DFT results

## cubic rhenium trioxide, uniaxially strained by -2.25% along [110]
RPBE results
lowest ω_opt(Γ) (< 0 if imaginary): 330.2 cm⁻¹

## AgNa₃S₂ (Ibam, no. 72)
DFT-PBE results
K0: 29 GPa